Compound, Symmetry, Method, Upper-bound estimate of the polarization reversal barrier Eb [meV per atom], Upper bound on the polar well depth [meV per atom], Upper limit of the intrinsic coercive field [MV/cm], Energy difference ΔE (non-polar reference minus polar structure) [meV per atom]
Ba2Si3O8, #4, DFT-r2SCAN, 105, 42.4, 213, 42.4
B2S2O9, C2, r²SCAN+rVV10, 157, 59.6, 2676, 59.6
lead selenide (Pb2Se5), #1, r²SCAN+rVV10, 5.2, 5.2, 1.6, 5.2